First-principles data

LiIr intermetallic (space group P$\bar{6}$m2, No. 187); PBEsol; conventional cell volume: 26.26 Å³; number of formula units Z: 1
hcp Al (space group P63/mmc); LDA; conventional cell volume (2 atoms): 31.57 Å³; volume per atom: 15.79 Å³
WOI$_2$ (space group Pm, No. 6); r²SCAN+rVV10; cell volume (Z = 12): 1558 Å³
MnNiS$_2$O$_8$ (space group P$\bar{3}$m1, No. 164); PBEsol; cell volume V: 136.7 Å³; number of formula units Z: 1; volume per atom: 11.39 Å³
Rh$_5$AuAl$_4$ intermetallic (space group P4/mmm, No. 123); r²SCAN; unit cell volume (Z = 1): 137.3 Å³
Sb3O7F (space group Cmmm); LDA; volume of the conventional unit cell: 271.9 Å³; number of atoms in the cell: 22; volume per atom: 12.36 Å³
EuMo$_6$S$_8$ (europium molybdenum sulfide) (space group R$\bar{3}$, No. 148); PBE; volume of the conventional unit cell (hexagonal axes): 847.3 Å³; number of atoms in the cell: 45
SrGaO (strontium gallium oxide) (space group P2/m, No. 10); r²SCAN; conventional cell volume (12 atoms): 244.1 Å³; volume per atom: 20.34 Å³
L12 Pt3In (space group Pm-3m); r²SCAN+SOC; conventional cell volume (Z = 1): 64.63 Å³
cadmium metagermanate (CdGeO$_3$) (space group I$\bar{4}$, No. 82); r²SCAN; unit cell volume: 766.0 Å³; number of formula units Z: 8; volume per atom: 19.15 Å³
Ge2P3N (space group P21); r²SCAN; cell volume: 197.1 Å³; number of atoms in the cell: 12
In$_3$SeF$_7$ (space group P3m1, No. 156); PET-MAD-S 1.6+D3(BJ) (machine-learned potential); unit cell volume: 228.4 Å³; number of atoms in the cell: 11
In3CuS3Te2 (space group P-62m); PET-OMAD-S (machine-learned potential); volume of the unit cell: 295.9 Å³; number of formula units Z: 1; volume per atom: 32.88 Å³
MoCu$_2$ intermetallic (space group P4/mmm, No. 123); r²SCAN; unit-cell volume: 51.15 Å³; number of formula units Z: 1
Rh$_4$Zn$_3$Sn intermetallic (space group I4/mmm, No. 139); PBEsol; cell volume V: 223.0 Å³; number of atoms in the cell: 16
CoAu$_5$Zn$_6$ intermetallic (space group C2/m, No. 12); r²SCAN; unit cell volume: 362.4 Å³; number of formula units Z: 2